Calculated properties

r²SCAN run on (10-10) SmMgPd surface in P-62m, no. 189, terminated by Sm over Pd finished: WF = 2.99 eV